First-principles data

EuAl2Ge (space group Pnma) | DFT (r2SCAN) | principal component of the electric field gradient at the europium site: -1.86 ×10²¹ V/m² | ηQ(Eu): 0.19 | Eu NQCC (absolute value): 40.7 MHz | Eu NQR frequency ν_NQR (highest line): 12.1 MHz | principal component of the electric field gradient at the germanium site: -2.61 ×10²¹ V/m² | ηQ(Ge): 0.48
CeFe2Si2 (space group No. 139) | DFT (r2SCAN) | principal component of the electric field gradient at the iron site: -1.82 ×10²¹ V/m² | ηQ(Fe): 0.00 | principal component of the electric field gradient at the silicon site: 2.61 ×10²¹ V/m² | ηQ(Si): 0.00
Y12Ni6Bi (space group Im-3) | DFT (r2SCAN) | principal component of the electric field gradient at the yttrium site: -4.95 ×10²¹ V/m² | ηQ(Y): 0.39 | principal component of the electric field gradient at the nickel site: 6.18 ×10²¹ V/m² | ηQ(Ni): 0.98 | Ni NQCC (absolute value): 24.2 MHz | Ni NQR frequency ν_NQR (highest line): 13.9 MHz
LaAg2InF8 (space group P2/m) | DFT (r2SCAN) | principal component of the electric field gradient at the silver site: -3.60 ×10²¹ V/m² | ηQ(Ag): 0.38 | principal component of the electric field gradient at the lanthanum site: 5.23 ×10²¹ V/m² | ηQ(La): 0.62 | La NQCC (absolute value): 26.0 MHz | La NQR frequency ν_NQR (highest line): 5.35 MHz
Sr2GaWO6 (space group No. 14) | r²SCAN+U | principal component of the electric field gradient at the strontium site: 2.50 ×10²¹ V/m² | ηQ(Sr): 0.81 | Sr NQCC (absolute value): 18.4 MHz | Sr NQR frequency ν_NQR (highest line): 2.90 MHz | principal component of the electric field gradient at the gallium site: 4.63 ×10²¹ V/m² | ηQ(Ga): 0.33
YAgSb2 (space group No. 129) | DFT (r2SCAN) | principal component of the electric field gradient at the yttrium site: 2.26 ×10²¹ V/m² | ηQ(Y): 0.00
RbCuInF6 (space group No. 74) | r²SCAN+U | principal component of the electric field gradient at the rubidium site: -1.00 ×10²¹ V/m² | ηQ(Rb): 0.95 | Rb NQCC (absolute value): 3.21 MHz | Rb NQR frequency ν_NQR (highest line): 1.83 MHz | principal component of the electric field gradient at the copper site: 28.5 ×10²¹ V/m² | ηQ(Cu): 0.01
Ba4Pt2I (space group R-3m) | r²SCAN+rVV10 | principal component of the electric field gradient at the iodine site: 5.44 ×10²¹ V/m² | ηQ(I): 0.00 | I NQCC (absolute value): 90.6 MHz | I NQR frequency ν_NQR (highest line): 27.2 MHz
RbLiS (space group No. 129) | DFT (r2SCAN) | principal component of the electric field gradient at the rubidium site: 1.05 ×10²¹ V/m² | ηQ(Rb): 0.00 | Rb NQCC (absolute value): 3.40 MHz | Rb NQR frequency ν_NQR (highest line): 1.70 MHz | principal component of the electric field gradient at the lithium site: 0.097 ×10²¹ V/m² | ηQ(Li): 0.00
BaZnGe (space group No. 187) | DFT (r2SCAN) | principal component of the electric field gradient at the barium site: -8.47 ×10²¹ V/m² | ηQ(Ba): 0.00 | Ba NQCC (absolute value): 48.3 MHz | Ba NQR frequency ν_NQR (highest line): 24.2 MHz | principal component of the electric field gradient at the zinc site: 10.7 ×10²¹ V/m² | ηQ(Zn): 0.00
KCN4HO5 (space group No. 9) | DFT (r2SCAN) | principal component of the electric field gradient at the hydrogen site: 3.03 ×10²¹ V/m² | ηQ(H): 0.23 | H NQCC (absolute value): 0.209 MHz | H NQR frequency ν_NQR (highest line): 0.169 MHz
Cs3NaU2Se6 (space group No. 12) | r²SCAN+rVV10 | principal component of the electric field gradient at the sodium site: 0.32 ×10²¹ V/m² | ηQ(Na): 0.49 | Na NQCC (absolute value): 0.796 MHz | Na NQR frequency ν_NQR (highest line): 0.414 MHz
Hf3Pd2Si4 (space group No. 12) | DFT (r2SCAN) | principal component of the electric field gradient at the palladium site: -4.09 ×10²¹ V/m² | ηQ(Pd): 0.97 | Pd NQCC (absolute value): 65.3 MHz | Pd NQR frequency ν_NQR (highest line): 17.4 MHz
RbNdP4O12 (space group C2/c) | DFT (r2SCAN) | principal component of the electric field gradient at the rubidium site: -2.66 ×10²¹ V/m² | ηQ(Rb): 0.75 | Rb NQCC (absolute value): 8.60 MHz | Rb NQR frequency ν_NQR (highest line): 4.69 MHz
Ag2InAl2 (space group No. 127) | DFT (r2SCAN) | principal component of the electric field gradient at the aluminum site: 1.42 ×10²¹ V/m² | ηQ(Al): 0.15 | Al NQCC (absolute value): 5.03 MHz | Al NQR frequency ν_NQR (highest line): 1.50 MHz
YMnIrSi2 (space group No. 119) | DFT (r2SCAN) | principal component of the electric field gradient at the silicon site: -1.26 ×10²¹ V/m²
Ho3Mn3Ga2Si (space group No. 189) | DFT (r2SCAN) | principal component of the electric field gradient at the manganese site: 3.06 ×10²¹ V/m² | ηQ(Mn): 0.96 | Mn NQCC (absolute value): 24.4 MHz | Mn NQR frequency ν_NQR (highest line): 6.49 MHz | principal component of the electric field gradient at the gallium site: 2.85 ×10²¹ V/m² | ηQ(Ga): 0.81
Cu2MgF8 (space group No. 14) | DFT (r2SCAN) | principal component of the electric field gradient at the copper site: -26.1 ×10²¹ V/m² | ηQ(Cu): 0.04 | Cu NQCC (absolute value): 139 MHz | Cu NQR frequency ν_NQR (highest line): 69.4 MHz | principal component of the electric field gradient at the magnesium site: -0.63 ×10²¹ V/m² | ηQ(Mg): 0.05
La3Ni2Sn4 (space group C2/m) | DFT (r2SCAN) | principal component of the electric field gradient at the nickel site: 2.74 ×10²¹ V/m² | ηQ(Ni): 0.84 | Ni NQCC (absolute value): 10.7 MHz | Ni NQR frequency ν_NQR (highest line): 5.96 MHz
Ce2GeAt2 (space group No. 164) | r²SCAN+rVV10 | principal component of the electric field gradient at the germanium site: 0.37 ×10²¹ V/m² | ηQ(Ge): 0.34 | Ge NQCC (absolute value): 1.75 MHz | Ge NQR frequency ν_NQR (highest line): 0.289 MHz | principal component of the electric field gradient at the astatine site: 6.51 ×10²¹ V/m² | ηQ(At): 0.01
GeNb4Te4 (space group No. 55) | r²SCAN+rVV10 | principal component of the electric field gradient at the germanium site: 9.66 ×10²¹ V/m² | ηQ(Ge): 0.07 | Ge NQCC (absolute value): 45.8 MHz | Ge NQR frequency ν_NQR (highest line): 7.63 MHz
B2P2N2Br4Cl6 (space group No. 64) | r²SCAN+rVV10 | principal component of the electric field gradient at the boron site: 0.31 ×10²¹ V/m² | ηQ(B): 0.83 | B NQCC (absolute value): 0.308 MHz | B NQR frequency ν_NQR (highest line): 0.171 MHz | principal component of the electric field gradient at the phosphorus site: -5.65 ×10²¹ V/m² | ηQ(P): 0.35
CaUAs2 (space group No. 166) | r²SCAN+rVV10 | principal component of the electric field gradient at the calcium site: -0.56 ×10²¹ V/m² | ηQ(Ca): 0.12 | Ca NQCC (absolute value): 0.552 MHz | Ca NQR frequency ν_NQR (highest line): 0.118 MHz | principal component of the electric field gradient at the arsenic site: -1.08 ×10²¹ V/m² | ηQ(As): 0.98
TcO(SO4) (space group No. 15) | DFT (r2SCAN) | principal component of the electric field gradient at the sulfur site: -1.68 ×10²¹ V/m² | ηQ(S): 0.73 | S NQCC (absolute value): 2.82 MHz | S NQR frequency ν_NQR (highest line): 1.53 MHz
Np2Ir3Zn (space group No. 166) | DFT (r2SCAN) | principal component of the electric field gradient at the zinc site: -6.35 ×10²¹ V/m² | ηQ(Zn): 0.00 | Zn NQCC (absolute value): 18.7 MHz | Zn NQR frequency ν_NQR (highest line): 5.62 MHz
Sc4GaGeC2 (space group No. 187) | DFT (r2SCAN) | principal component of the electric field gradient at the gallium site: -20.7 ×10²¹ V/m² | ηQ(Ga): 0.00 | Ga NQCC (absolute value): 85.7 MHz | Ga NQR frequency ν_NQR (highest line): 42.8 MHz | principal component of the electric field gradient at the germanium site: -28.3 ×10²¹ V/m² | ηQ(Ge): 0.00
BaPtIn4 (space group No. 51) | DFT (r2SCAN) | principal component of the electric field gradient at the barium site: -5.87 ×10²¹ V/m² | ηQ(Ba): 0.60 | Ba NQCC (absolute value): 33.5 MHz | Ba NQR frequency ν_NQR (highest line): 17.7 MHz
CsAcVS4 (space group P21/m) | r²SCAN+rVV10 | principal component of the electric field gradient at the cesium site: 4.36 ×10²¹ V/m² | ηQ(Cs): 0.15 | Cs NQCC (absolute value): 0.362 MHz | Cs NQR frequency ν_NQR (highest line): 0.077 MHz | principal component of the electric field gradient at the actinium site: 19.5 ×10²¹ V/m² | ηQ(Ac): 0.52
BiRuS (space group No. 14) | DFT (r2SCAN) | principal component of the electric field gradient at the bismuth site: 89.0 ×10²¹ V/m² | ηQ(Bi): 0.14 | Bi NQCC (absolute value): 908 MHz | Bi NQR frequency ν_NQR (highest line): 151 MHz | principal component of the electric field gradient at the ruthenium site: -6.04 ×10²¹ V/m² | ηQ(Ru): 0.17
Pt2ZnIn (space group No. 123) | DFT (r2SCAN) | principal component of the electric field gradient at the zinc site: -0.88 ×10²¹ V/m² | ηQ(Zn): 0.00 | Zn NQCC (absolute value): 2.60 MHz | Zn NQR frequency ν_NQR (highest line): 0.779 MHz | principal component of the electric field gradient at the indium site: -5.99 ×10²¹ V/m² | ηQ(In): 0.00
pyrochlore Lu2Rh2O7 | DFT (r2SCAN) | principal component of the electric field gradient at the lutetium site: -26.3 ×10²¹ V/m² | ηQ(Lu): 0.00 | Lu NQCC (absolute value): 2218 MHz | Lu NQR frequency ν_NQR (highest line): 475 MHz | principal component of the electric field gradient at the rhodium site: -7.41 ×10²¹ V/m² | ηQ(Rh): 0.00
ScU3O10 (space group No. 2) | r²SCAN+U | principal component of the electric field gradient at the scandium site: -5.45 ×10²¹ V/m² | ηQ(Sc): 0.98 | Sc NQCC (absolute value): 29.0 MHz | Sc NQR frequency ν_NQR (highest line): 5.57 MHz